Formula, Space group, Method, Remark, Result
ScAgSSe, R-3m, r²SCAN, -, "unit cell volume (hexagonal axes, 24 atoms) 506.2 Å³"
fluorite-type iron disilicide, -, r²SCAN, -, unit cell volume 154.8 Å³; number of atoms in the cell 12
CsIr2Al9, P6/mmm, BEEF-vdW, -, unit cell volume 240.5 Å³; number of atoms in the cell 12
cubic barium chloride, Fm-3m, GGA-PBEsol, -, unit cell volume 379.8 Å³; number of atoms in the cell 12; volume per atom 31.65 Å³
CuTi2Sb3, P-4m2, PET-OMAD-S (machine-learned potential), -, unit cell volume (Z = 1) 114.9 Å³
W2Ru5SnB2, Cmmm, GGA-PBE, -, unit cell volume 540.0 Å³; number of formula units Z 4; volume per atom 13.50 Å³
TlGaGe2Te2, R3m, PBE+D3(BJ), -, unit cell volume (hexagonal axes) 531.4 Å³; number of atoms in the cell 18; volume per atom 29.52 Å³
WV4, I4/m, GGA-PBEsol, -, unit cell volume (Z = 2) 135.7 Å³
MgLaZn2In, F222, HSE, -, unit cell volume (20 atoms) 457.6 Å³
MgZnO2, P-4m2, WC, -, unit cell volume 47.36 Å³; number of atoms in the cell 4
AgAuF8, C2, GGA-PBE, -, unit cell volume 327.4 Å³; number of atoms in the cell 20
PdCo2Si3, P4mm, SevenNet-l3i5 (machine-learned potential), doubtful: it relaxed to a cell whose proportions differ from the given one's by over 8%, unit cell volume 144.7 Å³; number of formula units Z 2; volume per atom 12.06 Å³
CuZnHgBSe4, I-4, GGA-PBEsol, -, unit cell volume (Z = 2) 329.1 Å³
corundum-type rhodium(III) oxide, -, r²SCAN+D3(BJ), -, unit cell volume (hexagonal axes) 314.9 Å³; number of formula units Z 6
Ca2RuIrO6, P2_1/c, r²SCAN, -, unit cell volume 227.4 Å³; number of formula units Z 2
RbAg2NbS4, P-1, r²SCAN+rVV10, -, unit cell volume 405.8 Å³; number of atoms in the cell 16; volume per atom 25.36 Å³
CdNi8Co3(PO4)8, P1, r²SCAN+U, -, unit cell volume (Z = 1) 576.2 Å³
L12 ZrRh3, -, GGA-PBEsol, -, unit cell volume (4 atoms) 59.54 Å³; volume per atom 14.88 Å³
VAl2O4F, P3_2, PBE+U, -, unit cell volume 288.7 Å³; number of formula units Z 3; volume per atom 12.03 Å³
TiCuPt, P6_3/mmc, r²SCAN, -, unit cell volume (Z = 2) 87.88 Å³; volume per atom 14.65 Å³
Cd9Te7Se2, F-43m, r²SCAN+rVV10, -, unit cell volume 7145 Å³; number of formula units Z 12
Au2Zn4GeSi, P-6m2, MACE-MPA-0 (machine-learned potential), -, unit cell volume 138.0 Å³; number of atoms in the cell 8
orthorhombic perovskite BTO, -, PET-OMAD-S (machine-learned potential), -, unit cell volume (10 atoms) 127.7 Å³; volume per atom 12.77 Å³
FeNiRhGa, F-43m, r²SCAN, -, unit cell volume 202.4 Å³; number of atoms in the cell 16; volume per atom 12.65 Å³